Simulation summary

compound & space group & theory & cell volume V (Z = 1) [Å³] & volume per atom [Å³] \\
\hline
TlCdRhI6 & P312 & r2SCAN & 356.0 & 39.55 \\